Calculated properties

compound & space group & method & remark & result \\
\hline
Na3LiBr4 & P-43m, No. 215 & PW91 & - & volume of the conventional unit cell (8 atoms) 266.3 Å³ \\
Au & Fm-3m & DFT-PBE & - & unit cell volume (4 atoms) 73.31 Å³ \\
TiBi & Pm-3m, No. 221 & MACE-MPA-0 (machine-learned potential) & - & volume of the conventional unit cell 44.34 Å³; number of formula units Z 1 \\
AuCuGa & P3m1, No. 156 & HSEsol & - & volume of the unit cell (3 atoms) 44.02 Å³; volume per atom 14.67 Å³ \\
MnNiAl2 & P4/mmm, No. 123 & DFT (r2SCAN) & - & volume of the conventional unit cell 50.76 Å³; number of atoms in the cell 4 \\
Sc3MgAu4 & R-3m & r²SCAN+rVV10 & - & unit cell volume (hexagonal axes) 448.8 Å³; number of atoms in the cell 24 \\
NaCl-type DyS & - & r²SCAN+rVV10 & - & unit cell volume (Z = 4) 165.3 Å³ \\
Rh7Zn & Fm-3m & r²SCAN+D3(BJ)-ATM+SOC & - & volume of the conventional unit cell 434.8 Å³; number of formula units Z 4 \\
WP4O12 & I-4, No. 82 & DFT (r2SCAN) & - & unit cell volume 395.4 Å³; number of atoms in the cell 34; volume per atom 11.63 Å³ \\
BaSrTi2O6 & Fm-3m & MACE-MPA-0+D3(BJ) (machine-learned potential) & - & volume of the conventional unit cell (40 atoms) 498.4 Å³ \\
PuAl3 & Pm-3m, No. 221 & DFT-PBEsol & not the ground state & cell volume V 74.99 Å³; number of formula units Z 1; volume per atom 18.75 Å³ \\
Zn2Ge2Sb3P & C2, No. 5 & DFT-PBEsol & - & unit cell volume 411.2 Å³; number of formula units Z 2; volume per atom 25.70 Å³ \\